Simulation summary

Q: What does r2SCAN give for a (11-20) slab of rhombohedral intermetallic Ti₂VMo₂ (space group R-3m) (remark: on (11−20), next to Ti)?
A: The r2SCAN H₂O* dissociation barrier is 0.11 eV and the E_TS for H₂O dissociation in r2SCAN is -0.863 eV.